DFT results

Q: What does r²SCAN give for MgZrNi₄ [F4̄3m]?
A: The compression modulus is 167 GPa.

Q: What does r²SCAN give for ordered Mg₀.₅Hg₀.₅Te [R3m]?
A: The κ_ph,a (300 K, r2SCAN BTE) is 2.04 W/m-K, the component of the lattice thermal conductivity tensor along b at room temperature (DFT-r2SCAN, BTE) is 2.04 W/m-K, the lattice contribution to the c-axis thermal conductivity at room temperature from Boltzmann transport theory at the r2SCAN level is 1.33 W/m-K, the phonon mean free path at 50% cumulative lattice thermal conductivity at room temperature (BTE, r2SCAN) is 23.3 nm, the directionally averaged lattice thermal conductivity κ_l at room temperature for a monoisotopic composition (Peierls–Boltzmann equation, r2SCAN) is 1.82 W/m-K and the relative weight of four-phonon processes in the scattering of heat-conducting phonons at room temperature (r2SCAN Boltzmann transport) is 31.0 %.

Task: estimate the PBEsol result for V₆AlSn [Pm3̄].
Answer: formation energy from the elements -0.12 eV per atom

Task: estimate the r2SCAN+rVV10 result for SrIn₂Se₄ [Cccm] (temp. 600 K).
Answer: cutoff frequency for 50% of the phonon heat transport 32 1/cm and cutoff frequency for 90% of the phonon heat transport 90 1/cm

Q: What does r²SCAN give for Sc₂Mg₂Hf [P6₃/mmc]?
A: The Wulff-averaged surface energy is 1.10 J m-2, the fraction of the Wulff shape covered by the predominant {hkl} family is 30 %, the equilibrium crystal shape (ECS) flatness is 1.27, the elongation of the crystal's equilibrium form is 1, the sphericity of the equilibrium crystal shape is 0.93 and the 5 nm particle formation energy is 0.217 eV per atom.

Task: estimate the PET-OMAD-S+D3(BJ) (machine-learned potential) result for cinnabar (mercury sulfide) (+3% isotropic strain within the (0001) plane).
Answer: lowest optical phonon frequency at Γ (imaginary shown as negative) 34.44 1/cm

Task: estimate the r2SCAN+rVV10 result for C₃₇H₂₈O₄ [I4̄].
Answer: principal component of the electric field gradient at the oxygen site 17.2 ×10²¹ V/m², asymmetry parameter of the electric field gradient at O 0.66, O quadrupolar coupling magnitude 10.7 MHz and frequency of the uppermost O NQR line 2.98 MHz

Q: What does r2SCAN with HSE06 band edges give for a fluorine dopant on a selenium site in Cu₂CdSiSe₂S₂ [C2] (growth conditions giving the lowest defect formation energy) (remark: further charges may be stable)?
A: The E_f(q = +1, E_F = E_VBM) is 0.54 eV, the E_f(q = 0, E_F = E_VBM) is 2.24 eV and the E_f(q = -1, E_F = E_VBM) is 3.88 eV.

Task: estimate the r²SCAN result for La₂Al₃Ge₂ [C2/m].
Answer: formation energy from the elements -0.54 eV per atom

Task: estimate the r2SCAN+rVV10 result for trigonal ZrS₂(0001) deposited on cubic CaTe(100).
Answer: work of separation W_sep 0.305 J m-2, shortest interfacial contact distance 3.13 Å and interface dipole potential 0.484 eV

Task: estimate the r²SCAN result for La₂RhPd₃In₂ [P3m1].
Answer: N(E_F) 0.49 per eV per atom

Task: estimate the r²SCAN result for ScMg₂Zn₉ [R3̄m].
Answer: average Sc Bader charge 1.51 e, average Mg Bader charge 1.57 e and average Zn Bader charge -0.52 e